First-principles data

zinc-blende GaN [F-43m] by PBEsol+D3 => cell volume 91.00 Å³, number of formula units Z 4
hexagonal Ti6RhP2 [#189] by r2SCAN => cell volume 137.2 Å³, number of formula units Z 1, volume per atom 15.25 Å³
monoclinic SnSi3 [#10] by PBEsol => cell volume 185.3 Å³, number of formula units Z 2
rock-salt HfN [Fm-3m] by MS2 => cell volume (8 atoms) 90.88 Å³